Computed values

- AuLiZn2 (Fm-3m): PET-OMAD-S (machine-learned potential) volume of the conventional unit cell (Z = 4) 228.4 Å³
- CuSn4 (Ccce): DFT-PBE volume of the conventional unit cell (20 atoms) 494.0 Å³
- Y4Pd3PtBi4 (P-43m, no. 215): DFT-PBEsol volume of the conventional unit cell 291.9 Å³, number of atoms in the cell 12
- TaWCN (R3m, no. 160): MACE-MPA-0 (machine-learned potential) volume of the conventional unit cell (hexagonal axes) 128.0 Å³, number of atoms in the cell 12
- ZnCdHg3S2Te3 (Pm, no. 6): MACE-MPA-0 (machine-learned potential) volume of the conventional unit cell (20 atoms) 626.7 Å³, volume per atom 31.33 Å³
- HfSn4S3Se7 (P3m1, no. 156): rVV10 volume of the conventional unit cell (15 atoms) 386.3 Å³
- BeZnCd2S2Se2 (Pm, no. 6): DFT-PBEsol volume of the conventional unit cell 174.8 Å³, number of atoms in the cell 8
- Ag2In2SeTe3 (C2, no. 5): MACE-MPA-0 (machine-learned potential) volume of the conventional unit cell 536.3 Å³, number of formula units Z 2